DFT results

Within r2SCAN meta-GGA, Sm₃NiSi₂ (space group Pnma) is found to have an average Bader volume of Sm of 21.1 Å^3, an average Bader volume of Ni of 18.2 Å^3 and an average Bader volume of Si of 28.8 Å^3. HfWZn₄ (space group F-43m) was studied in r2SCAN meta-GGA, where its average Bader volume of Hf equals 14.1 Å^3, its average Bader volume of W equals 20.7 Å^3 and its average Bader volume of Zn equals 13.3 Å^3. Zn₃BeSe₄ (space group I-42m) was studied in r2SCAN meta-GGA, where its average Bader volume of Zn equals 14.4 Å^3, its average Bader volume of Be equals 2.4 Å^3 and its average Bader volume of Se equals 31.0 Å^3. Ba₂EuNbO₆ (space group C2/c) was studied in r2SCAN meta-GGA, where its average Bader volume of Ba equals 23.2 Å^3, its average Bader volume of Eu equals 14.5 Å^3, its average Bader volume of Nb equals 8.8 Å^3 and its average Bader volume of O equals 14.2 Å^3. Within r2SCAN+rVV10, Sb₂Te₃ (space group Fdd2) is found to have an average Bader volume of Sb of 26.7 Å^3 and an average Bader volume of Te of 37.9 Å^3. Within r2SCAN meta-GGA, ScZrPd2 (space group P4/mmm) is found to have an average Bader volume of Sc of 11.0 Å^3, an average Bader volume of Zr of 14.5 Å^3 and an average Bader volume of Pd of 23.8 Å^3. Within r2SCAN meta-GGA, Y₈NiAg₂ (space group C2/m) is found to have an average Bader volume of Y of 22.2 Å^3, an average Bader volume of Ni of 39.3 Å^3 and an average Bader volume of Ag of 40.5 Å^3. Within r2SCAN+U+rVV10, CrF₅ (space group P2₁2₁2₁) is found to have an average Bader volume of Cr of 5.9 Å^3 and an average Bader volume of F of 14.1 Å^3. Within r2SCAN+U, CuPd₂O₄ (space group Fd-3m) is found to have an average Bader volume of Cu of 13.3 Å^3, an average Bader volume of Pd of 11.7 Å^3 and an average Bader volume of O of 11.0 Å^3. Ag2AuZn4 (space group Cmmm) was studied in r2SCAN meta-GGA, where its average Bader volume of Ag equals 17.9 Å^3, its average Bader volume of Au equals 22.1 Å^3 and its average Bader volume of Zn equals 14.6 Å^3. Within r2SCAN+rVV10, AuIn₅Te₈ (space group C2) is found to have an average Bader volume of Au of 29.4 Å^3, an average Bader volume of In of 24.7 Å^3 and an average Bader volume of Te of 41.6 Å^3. Within r2SCAN+U, KCr₃O₈ (space group C2/m) is found to have an average Bader volume of K of 19.9 Å^3, an average Bader volume of Cr of 7.3 Å^3 and an average Bader volume of O of 16.3 Å^3. Ba₅Au₂In (space group I4/mcm) was studied in r2SCAN meta-GGA, where its average Bader volume of Ba equals 35.4 Å^3, its average Bader volume of Au equals 40.8 Å^3 and its average Bader volume of In equals 63.4 Å^3. Within r2SCAN meta-GGA, AgPdF4 (space group C2/c) is found to have an average Bader volume of Ag of 18.8 Å^3, an average Bader volume of Pd of 12.9 Å^3 and an average Bader volume of F of 13.0 Å^3. Within r2SCAN meta-GGA, LiY₄Se₅ (space group I4/m) is found to have an average Bader volume of Li of 4.0 Å^3, an average Bader volume of Y of 15.9 Å^3 and an average Bader volume of Se of 33.3 Å^3. In₂(C₂O₄)(SeO₃)₂·4H₂O (space group P-1) was studied in r2SCAN+rVV10, where its average Bader volume of In equals 11.3 Å^3, its average Bader volume of H equals 1.8 Å^3, its average Bader volume of C equals 4.5 Å^3, its average Bader volume of Se equals 15.8 Å^3 and its average Bader volume of O equals 15.5 Å^3.